First-principles data

Task: estimate the r2SCAN result for BaTaO3 in Pm-3m (species: O2).
Answer: negative of the reaction energy for O2 uptake 9.13 eV per molecule and gravimetric O2 uptake in the first step 2.0 %